{"formula": "BaAg2SnSe2S2", "sg": "C2", "xc": "HSE06 hybrid DFT", "high-frequency dielectric constant": 6.21, "refraction index": 2.49, "birefringence Δn": 0.232, "reflectivity below the band gap": 0.183, "electronic dipole polarizability [Å³ per formula unit]": 31.8}
{"formula": "HfTa2C3", "sg": "Immm", "xc": "PBEsol + SOC", "phonon cutoff energy [meV]": 87}
{"formula": "TaMnNi6", "sg": "P4/mmm", "xc": "r2SCAN meta-GGA", "N(EF) including spin-orbit coupling [per eV per atom]": 0.55, "cohesion energy calculated with SO coupling [eV atom⁻¹]": 5.03}
{"formula": "YNi4Ga6", "sg": "P-6m2", "xc": "r2SCAN meta-GGA", "interband ε2 at 3 eV": 13, "interband ε2 at 5 eV": 9.7}